Calculations on SnVRh2 in I4/mmm, tetragonal with DFT (LDA) yield a magnetic moment per formula unit of 1.09 μB. Calculations on UIrSn in P-62m with r2SCAN+rVV10 yield a net magnetic moment of 0.00 μB per formula unit. Calculations on InCu6 in P-3m1, trigonal with DFT (r2SCAN) yield a net magnetic moment of 0.00 μB per formula unit. With HSE06+D3, we obtain for Hg2SeS3O14 in Pc a total magnetic moment per formula unit of 0.00 μB. Calculations on SnSe2O6 in P21/c, monoclinic with DFT-PBE yield a magnetic moment per formula unit of 0.00 μB. With DFT (r2SCAN), we obtain for PtIr in R-3m, rhombohedral a magnetic moment of 0.00 μB per formula unit. Calculations on CuSrLi3N2 in Imma, orthorhombic with DFT (r2SCAN) yield a magnetic moment of 0.00 μB per formula unit. Calculations on B2 CdTm with RPBE (remark: other calculations of this phase find no net moment) yield a total magnetic moment of 1.60 μB/formula unit. Calculations on Nb2LiO5 in Cmcm, orthorhombic with DFT (r2SCAN) yield a magnetic moment of 0.00 μB/formula unit. Calculations on Al5Co in P-3m1, trigonal with PBEsol+SOC (remark: another spin order may be lower) yield a magnetic moment per formula unit of 0.53 μB. Calculations on NaN3 in I4/mcm, tetragonal with r2SCAN+rVV10 yield a magnetic moment per formula unit of 0.00 μB. With rev-vdW-DF2, we obtain for Si2BrF7 in Cm, monoclinic a total magnetic moment per formula unit of 0.00 μB. Calculations on Zr2O in P-3m1, trigonal with DFT-PBEsol yield a net magnetic moment of 0.00 μB/formula unit. With DFT-PBEsol, we obtain for Mn4CoAl5 in P4/mmm (remark: other calculations of this phase find no net moment) a magnetic moment of 8.90 μB per formula unit. Calculations on CuCrO4 in Cmcm with r2SCAN+U yield a total magnetization per formula unit of 0.00 μ_B. Calculations on Ni3HF5 in Pmn21 with r2SCAN+U yield a total magnetic moment of 0.00 μB per formula unit. Calculations on VMoS4 in P-6m2, hexagonal with DFT-PBE yield a magnetic moment of 0.72 μB per formula unit. With r2SCAN+rVV10, we obtain for BiAgSr in P4/nmm, tetragonal a magnetic moment of 0.00 μB per formula unit. Calculations on NiIrO4 in P2/c, monoclinic with HISS (remark: other calculations of this phase find no net moment) yield a net moment of 1.00 μB/formula unit. Calculations on beta-ZrBaF6 with r2SCAN+rVV10 yield a net moment per formula unit of 0.00 μB. Calculations on Hf4ScN5 in I4/m, tetragonal with DFT (r2SCAN) yield a net magnetic moment of 0.00 μB per formula unit. Calculations on Cd2CuK3F9 in C2/m, monoclinic with r2SCAN+U yield a total magnetic moment of 0.00 μB/formula unit. With hybrid DFT (HSE06), we obtain for BeGeN2 in Pmc21, orthorhombic a magnetic moment per formula unit of 0.00 μB. Calculations on Cs2CaSnO4 in I-4 with DFT (r2SCAN) yield a total magnetic moment per formula unit of 0.00 μB. Calculations on Al5GaO9 in C2/m, monoclinic with DFT (r2SCAN) yield a total spin moment of 0.00 μB per formula unit. Calculations on MgTl6I10 in P-31c, trigonal with r2SCAN+rVV10 yield a total spin moment of 0.00 μB per formula unit. With DFT (r2SCAN), we obtain for RhW in Pmma, orthorhombic a magnetic moment per formula unit of 0.00 μB. Calculations on Cd2Eu5Sb5F in Cmcm, orthorhombic with r2SCAN+rVV10 yield a total magnetic moment of 34.68 μB/formula unit. Calculations on ThCu2N2 in P-3m1, trigonal with DFT (r2SCAN) yield a total magnetization per formula unit of 0.00 μ_B. With vdW-DF2, we obtain for Cu3Ni12Co in P4/mmm, tetragonal (remark: another spin order may be lower) a magnetic moment of 7.96 μB/formula unit. With DFT (r2SCAN), we obtain for GaPd2LiSe4 in P4/nmm, tetragonal a total magnetization per formula unit of 0.00 μ_B. With DFT (r2SCAN), we obtain for CsSCN in Pnma, orthorhombic a net magnetic moment of 0.00 μB per formula unit.